DFT results

formula & symmetry & method & result \\
\hline
AlLa & No. 221 & PET-OMAD-S (machine-learned potential) & volume of the unit cell 51.94 Å³; number of atoms in the cell 2 \\
CaPtGa$_{2}$ & No. 63 & DFT (r2SCAN) & volume of the unit cell (16 atoms) 305.3 Å³ \\
Os3Ge & P63/mmc & DFT (LDA) & volume of the unit cell (Z = 2) 110.9 Å³ \\
ZrPt & No. 63 & DFT (PBE) & volume of the unit cell 154.9 Å³; number of formula units Z 4 \\
CsRbIn$_{2}$Br$_{4}$ & No. 1 & DFT (r2SCAN) & volume of the unit cell 972.2 Å³; number of atoms in the cell 24 \\
AlTa$_{3}$N$_{4}$ & No. 221 & DFT (r2SCAN) & volume of the unit cell (8 atoms) 82.64 Å³ \\
Mg$_{14}$CoFeO$_{16}$ & No. 47 & r2SCAN+U & volume of the unit cell 300.2 Å³; number of formula units Z 1; volume per atom 9.380 Å³ \\
BaPt$_{2}$In$_{2}$ & No. 139 & DFT (r2SCAN) & volume of the unit cell (10 atoms) 242.8 Å³ \\
CrWTiHf$_{2}$N$_{5}$ & No. 44 & DFT (PBEsol) & volume of the unit cell 202.5 Å³; number of atoms in the cell 20 \\
Ce$_{3}$O$_{4}$Br & No. 63 & r2SCAN+U & volume of the unit cell (Z = 4) 645.8 Å³ \\
C$_{14}$H$_{8}$O$_{2}$ & No. 14 & HSE06+D3(BJ) & volume of the unit cell 481.0 Å³; number of atoms in the cell 48; volume per atom 10.02 Å³ \\
zinc-blende GaAs & F-43m & DFT (PBEsol) & volume of the unit cell 185.6 Å³; number of formula units Z 4; volume per atom 23.20 Å³ \\